SevenNet-l3i5 (machine-learned potential) gives LaBi2 intermetallic (No. 65) a lowest optical phonon frequency at Γ (imaginary shown as negative) of 25.91 cm^-1.
DFT-r2SCAN gives HfZr2In intermetallic (No. 123) an average Bader charge of Hf of 0.11 e, an average Bader charge of Zr of 0.40 e and an average Bader charge of In of -0.91 e.
DFT-r2SCAN gives AgReF6 (R-3) a net magnetization of 0.19 T.
r2SCAN with HSE06 band edges predicts that Zr on Sc's site in Sc3Ga5O12 (Ia-3d) (in the growth that favours it most) (remark: further charges may be stable) has a defect formation energy at the valence band maximum (q = +1) of -3.35 eV, a defect formation energy at the valence band maximum (q = 0) of 1.29 eV and a defect formation energy at the valence band maximum (q = -1) of 7.46 eV.
r2SCAN+rVV10 with HSE06 band edges gives the orthorhombic LaCrO3(100)/cubic RbAu(110) interface a ΔE_v (LaCrO3 relative to RbAu) of -1.84 eV and a ΔE_c (LaCrO3 relative to RbAu) of 2.39 eV.
the study of adsorption in HSE06 (starting from r2SCAN's structures) gives a (110) slab of Sc3MgAg4 intermetallic (No. 123) an O adsorption energy (HSE06) of -2.754 eV.
DFT-r2SCAN predicts that LaTeF (P-6m2) has a calculated E_g^dir (with SOC) of 0.80 eV.
r2SCAN+rVV10 predicts that C9H7N5 (No. 2) has an elastic stiffness constant C24 of 6.4 GPa, an elastic stiffness constant C25 of 3.1 GPa, an elastic stiffness constant C26 of -3.0 GPa, an elastic stiffness constant C34 of 1.3 GPa, an elastic stiffness constant C35 of -2.2 GPa and an elastic stiffness constant C36 of 2.4 GPa.
r2SCAN+rVV10 predicts that C14H16MnN2O6 (P21/c) has a mean atoms-in-molecules (AIM) basin volume for N of 13.1 Å³, a mean atoms-in-molecules (AIM) basin volume for H of 5.2 Å³, a mean atoms-in-molecules (AIM) basin volume for Mn of 10.0 Å³, a mean atoms-in-molecules (AIM) basin volume for C of 8.8 Å³ and a mean atoms-in-molecules (AIM) basin volume for O of 16.3 Å³.
DFT-r2SCAN predicts that Ta2BC (No. 63) has an E_f of -0.7 eV atom⁻¹.
DFT-HSE06 gives N-Nb2O5 (No. 12) (-2% biaxial strain parallel to (001)) (remark: doubtful: the result may have an error that comes from the set-up or the analysis) a maximum first-shell bond length around oxygen of 1.977 angstrom.
MACE-MPA-0 (machine-learned potential) gives KGaSiS4 (I-4) a lowest optical phonon frequency at Γ (imaginary shown as negative) of 73.59 cm^-1.